Calculated properties

r2SCAN predicts that Zr3CoGa3 (C2/m) has a conventional cell volume (Z = 4) of 500.9 Å³. r2SCAN+rVV10 predicts that Cu3Mn4VTe8 (No. 111) has a conventional cell volume of 422.4 Å³ and a number of atoms in the cell of 16.